According to r²SCAN, Al2AsGa3P4 (Cm, no. 8) has a cell volume per atom of 20.8 Å³/atom.

According to r²SCAN+rVV10, amorphous Si79Mg21 oxynitride with 47% N (remark: a learned potential made the glass) has a mass density ρm of 2.779 g/cm³, a Young's modulus of 144.695 GPa, an average cation coordination number of 4.150, a mean bond length of 1.783 angstrom and a formation energy of -2.015 eV/atom.

According to r²SCAN+U, CsMnO4P (Pna21, no. 33) has a convex hull distance ΔE_hull of 0.0 meV atom⁻¹ and a mass per unit volume of 3.78 g/cm³.

According to r²SCAN, the (110) surface of Ti5NbBi2 (P-4m2) (ending in 2 Ti over TiNb) has a work function φ of 3.42 eV.

At the r²SCAN+rVV10 level, Br4CdCu (P21/c, no. 14) shows an electron effective mass m* of 12.00 mₑ.

According to r²SCAN+U+rVV10, Cl9Mn2PdRb3 (P-3m1, no. 164) has an electric field gradient Vzz at Mn of 0.014 ×10²¹ V/m², an EFG asymmetry parameter η at the Mn site of 0.00, a Mn quadrupolar coupling constant CQ (absolute value) of 0.108 MHz and a position of the highest-frequency peak in the manganese NQR spectrum of 0.032 MHz.

At the r²SCAN+rVV10 shifted to the HSE06 gap level, AuNa2Sb (Cmcm, no. 63) shows a long-wavelength refractive index of 3.78, a high-frequency relative permittivity of 14.3, an index of refraction at 589 nm of 4.19, a birefringence Δn at long wavelengths of 1.696, a birefringence Δn at 589 nm of 2.511 and a direct absorption onset at α = 1 μm⁻¹ of 1.02 eV.

At the HSE06 + spin-orbit coupling level, electrons in SrCa3S4 (Cmmm) shows a 900 K Seebeck coefficient when doped to 1e+18 carriers per cubic centimeter of -640 μV/K, a 900 K Seebeck coefficient when doped to 1e+19 carriers per cubic centimeter of -442 μV/K, a 900 K Seebeck coefficient when doped to 1e+20 carriers per cubic centimeter of -249 μV/K and a 900 K Seebeck coefficient when doped to 1e+21 carriers per cubic centimeter of -91 μV/K.

According to r²SCAN, Mg3MnO4 (Pm-3m, no. 221) has a Néel transition temperature of 297 K, a magnetic ordering temperature in the mean-field approximation of 413 K, a paramagnetic Curie temperature θp of -437 K and a spin-wave bandwidth of 44 meV.

According to HSE06, Bi6O12Se (R-3, no. 148) has a calculated electronic band gap of 3.03 eV.

At the r²SCAN+rVV10 level, As3Cd2Ge2P (C2, no. 5) (at 600 kelvin) shows a lattice thermal conductivity κL in the a direction of 3.1 W/(m·K), a lattice thermal conductivity along [010] of 3.2 W/(m·K) and a c-axis lattice thermal conductivity of 3.2 W/(m·K).

According to phonons at Γ and the response to a field (r²SCAN+rVV10), Bi4Pb7Te13 (P-1, no. 2) (temperature: 600, bands: hse06, carriers: electrons, doping: 19) has a static dielectric constant εs (AMSET input) of 144.8 and an effective PO phonon energy ħω_PO of 14 meV.